DFT results

formula  space group  method  result
fcc Au  -  MS2  unit cell volume (4 atoms) 67.54 Å³
TiO$_{2}$  P4$_{2}$/nmc  SevenNet-0+D3(BJ) (machine-learned potential)  unit cell volume (6 atoms) 58.44 Å³
LiSc$_{3}$Ru$_{2}$  P$\bar{3}$m1  r²SCAN  unit cell volume 101.7 Å³; number of atoms in the cell 6; volume per atom 16.95 Å³
Rb$_{4}$AgCl$_{7}$  C2/m  r2SCAN+rVV10  unit cell volume (24 atoms) 776.2 Å³; volume per atom 32.34 Å³
CaMgSi  Pnma  PET-OMAD-S (machine-learned potential)  unit-cell volume (Z = 4) 267.1 Å³; volume per atom 22.26 Å³
TiCo$_{2}$Al  P4/mmm  GGA-PBEsol  unit cell volume 47.76 Å³; number of formula units Z 1
CuPt-ordered In$_{0.5}$Ga$_{0.5}$Sb  -  PET-OMAD-S (machine-learned potential)  volume of the unit cell (hexagonal axes) 378.9 Å³; number of atoms in the cell 12; volume per atom 31.57 Å³
Ti3WC4  Pm-3m  GGA-PBEsol  volume of the conventional unit cell 79.27 Å³; number of atoms in the cell 8
Ag$_{2}$NiSn  Fm$\bar{3}$m  GGA-PBEsol  cell volume V 261.0 Å³; number of atoms in the cell 16
GeSb2Te4  I-4m2  rSCAN  unit cell volume (Z = 2) 447.1 Å³
Cd$_{2}$PCl  P3m1  PET-MAD-S 1.6 (machine-learned potential)  unit cell volume 111.2 Å³; number of formula units Z 1
AgTiTe$_{2}$  Cm  MACE-MPA-0 (machine-learned potential)  cell volume V (8 atoms) 213.2 Å³; volume per atom 26.66 Å³
SrPdH$_{4}$  Immm  vdW-DF2  unit cell volume (12 atoms) 158.9 Å³
GeS$_{3}$  C222$_{1}$  r2SCAN+rVV10  volume of the conventional unit cell (48 atoms) 1155 Å³
La4Ag8Mg3In  Pm-3m  GGA-PBE  unit-cell volume 384.3 Å³; number of atoms in the cell 16; volume per atom 24.02 Å³
Na$_{3}$AsS$_{4}$  I$\bar{4}$3m  GGA-PBEsol  unit cell volume (Z = 2) 342.0 Å³